* RhCo$_{3}$(0001) (P6$_{3}$/mmc, No. 194), t$_{film}$ = 4.1 Å: DFT-PBEsol density of states within about 0.2 eV of the Fermi level 0.896 states/eV per atom, largest spin moment on one atom 1.894 μB